DFT results

We ran rev-vdW-DF2 on lanthanum orthoantimonate (space group I41/a, no. 88) and found that its unit cell volume (24 atoms) is 345.1 Å³.
We ran r2SCAN+rVV10 on ZrBaH2Cl8 (space group P-1, no. 2) and found that its unit cell volume is 313.4 Å³, its number of formula units Z is 1 and its volume per atom is 26.12 Å³.
We ran PBEsol on CuAcSb2 (space group I4/mmm, no. 139) and found that its unit cell volume is 412.3 Å³ and its number of atoms in the cell is 16.
We ran PBE+D3(BJ) on InGaP2 (space group P3m1) and found that its unit cell volume is 92.04 Å³ and its number of formula units Z is 1.
When Cu2MgCaAs2 (space group P-3m1, no. 164) is calculated with optPBE-vdW, the unit cell volume (Z = 1) is 112.1 Å³.
We ran MACE-MPA-0 (machine-learned potential) on Al4HgMgO8 (space group F-43m, no. 216) and found that its unit cell volume is 591.8 Å³ and its number of formula units Z is 4.
We ran r²SCAN on Ni2Lu7Te2 (space group Imm2, no. 44) and found that its unit cell volume is 535.9 Å³ and its number of formula units Z is 2.
When Sn2Ca4N (space group I41/amd, no. 141) is calculated with r²SCAN, the unit cell volume (28 atoms) is 687.4 Å³.
When Al8Cu4Dy (space group I4/mmm, no. 139) is calculated with r²SCAN, the unit cell volume is 388.2 Å³ and the number of atoms in the cell is 26.
We ran PBE on Cu2AgIr (space group I-4m2, no. 119) and found that its unit cell volume is 113.5 Å³, its number of formula units Z is 2 and its volume per atom is 14.19 Å³.
We ran SevenNet-l3i5 (machine-learned potential) on VTa5N6 (space group P-62m, no. 189) and found that its unit cell volume is 135.9 Å³ and its number of atoms in the cell is 12.
When Mo2In3Sb (space group Fmm2) is calculated with r²SCAN, the unit cell volume (Z = 4) is 512.8 Å³.
When ZnCdSSe (space group Pmm2, no. 25) is calculated with SG4, the unit cell volume is 93.85 Å³ and the number of formula units Z is 1.
We ran PBEsol on BiInRb2Br6 (space group R3, no. 146) and found that its unit cell volume (hexagonal axes) is 1166 Å³ and its number of atoms in the cell is 30.
We ran r²SCAN on Y3Mg4 (space group P63/m) and found that its unit cell volume (14 atoms) is 382.9 Å³.
When lithium orthoniobate (space group P2/c, no. 13) is calculated with HSE06, the unit cell volume (Z = 2) is 148.1 Å³ and the volume per atom is 9.259 Å³.